BaTmCuS3 (space group Cmcm) / r2SCAN / unit cell volume (24 atoms): 542.2 Å³
NbTaC (space group P3̄m1) / PET-OMat-S (machine-learned potential) / cell volume (Z = 2): 84.76 Å³
In₃RhMg₃Ge₂ (space group P6̄2m) / r2SCAN / conventional cell volume: 182.2 Å³ / number of formula units Z: 1
Al₄Zn₃Sr (space group P4/mmm) / LDA / unit cell volume: 146.7 Å³ / number of atoms in the cell: 8
Ba3Lu4O9 (space group R32) / r2SCAN / unit cell volume (hexagonal axes): 775.7 Å³ / number of formula units Z: 3
Ni₂ZrY (space group Amm2) / r2SCAN / volume of the unit cell (Z = 2): 144.8 Å³
GaAuCa₂ (space group Amm2) / r2SCAN / unit cell volume: 206.2 Å³ / number of formula units Z: 2
AgW (space group P4/nmm) / PBEsol / volume of the unit cell (8 atoms): 131.5 Å³ / volume per atom: 16.44 Å³
L12 CuPd₃ / rev-vdW-DF2 / volume of the conventional unit cell (4 atoms): 57.66 Å³ / volume per atom: 14.41 Å³
GaN (space group P6̄m2) / vdW-DF3-opt2 / unit-cell volume (Z = 2): 53.63 Å³
cubic CaZrO3 (space group Pm-3m) / rSCAN / conventional cell volume: 69.34 Å³ / number of formula units Z: 1
AlNb₃C₂N₂ (space group P3m1) / r2SCAN / unit cell volume: 103.9 Å³ / number of atoms in the cell: 8
CoNiCaC₂ (space group I4̄m2) / HISS / volume of the unit cell: 112.1 Å³ / number of atoms in the cell: 10
ErGaO3 (space group P63cm) / r2SCAN / volume of the conventional unit cell (30 atoms): 359.4 Å³ / volume per atom: 11.98 Å³
Bi₃Sn₂Ag (space group Cc) / HSE06 / unit cell volume (24 atoms): 895.0 Å³
scheelite-type MoSrO₄ / r2SCAN / volume of the unit cell: 352.1 Å³ / number of formula units Z: 4